Computed values

We ran DFT (r2SCAN) on CsSc2Te2 [No. 139] and found that its volume of the unit cell (Z = 2) is 348.2 Å³.
We ran DFT (r2SCAN) on SrGaGe2 [No. 63] and found that its volume of the unit cell is 376.2 Å³ and its number of atoms in the cell is 16.
We ran rev-vdW-DF2 on Ca2AuMg [No. 123] and found that its volume of the unit cell (Z = 1) is 105.1 Å³ and its volume per atom is 26.27 Å³.
When SiSn [F-43m] is calculated with WC, the volume of the unit cell (8 atoms) is 215.4 Å³.